CaSn (Cmcm) | BLYP | volume of the unit cell: 257.3 Å³ | number of atoms in the cell: 8
BaCaPd4Bi4 (I4/mmm) | PET-OMAD-S (machine-learned potential) | volume of the unit cell: 508.2 Å³ | number of formula units Z: 2 | volume per atom: 25.41 Å³